Simulation summary

1. Zr₃Si₄C₇ (R3m, rhombohedral): vdW-DF3-opt2 unit cell volume (hexagonal axes, Z = 3) 540.3 Å³